r2SCAN+rVV10 with HSE06 band edges run on P-6m2 InSe(0001) on R-3m Sr2NI(0001) finished: VBM of the film relative to the substrate = 0.41 eV, CBM of the film relative to the substrate = -1.29 eV
r2SCAN+rVV10 with HSE06 band edges run on barium oxide (100)/indium antimonide (110) interface finished: VBM of the film relative to the substrate = -1.83 eV, CBM of the film relative to the substrate = 1.31 eV
r2SCAN+rVV10 with HSE06 band edges run on P-3m1 CaZn2As2(10-11) on P-62m SrP(10-10) finished: VBM of the film relative to the substrate = 0.0520 eV, CBM of the film relative to the substrate = 0.130 eV
r2SCAN+rVV10 with HSE06 band edges run on lithium cyanamide (101)/disilicon dinitride oxide (110) interface finished: VBM of the film relative to the substrate = 1.39 eV, CBM of the film relative to the substrate = -0.34 eV
r2SCAN+rVV10 with HSE06 band edges run on lanthanum chromite (001)/calcium titanate (001) interface finished: VBM of the film relative to the substrate = 1.10 eV, CBM of the film relative to the substrate = 1.58 eV
r2SCAN+rVV10 with HSE06 band edges run on F-43m GaSb(110) on R-3c LaAlO3(11-20) finished: VBM of the film relative to the substrate = 3.86 eV, CBM of the film relative to the substrate = -0.77 eV
r2SCAN+rVV10 with HSE06 band edges run on zirconium trisulfide (001)/silicon carbide (110) (F-43m) interface finished: VBM of the film relative to the substrate = 0.23 eV, CBM of the film relative to the substrate = -0.03 eV
r2SCAN+rVV10 with HSE06 band edges run on InGaAs2(100) [zincblende (110)]/hafnium diselenide (0001) interface finished: VBM of the film relative to the substrate = 0.67 eV, CBM of the film relative to the substrate = 0.23 eV